DFT results

formula & symmetry & method & result \\
\hline
K2AlF5 & P4/mmm & r2SCAN shifted to the HSE06 gap & long-wavelength refractive index 1.35; optical dielectric constant 1.82; index of refraction n for 589 nm light 1.35; zero-frequency electronic birefringence Δn(0) 0.007; birefringence (λ = 589 nm) 0.008; reciprocal dispersive power 130 \\
half-Heusler TiCoSb & - & r2SCAN shifted to the HSE06 gap & long-wavelength refractive index 4.07; optical dielectric constant 16.6; index of refraction n for 589 nm light 5.42; optical absorption edge at 1 μm⁻¹ (direct transitions only) 2.40 eV; calculated absorption onset relative to the band gap 0.99 eV; optical absorption edge at 10 μm⁻¹ (direct transitions only) 2.40 eV \\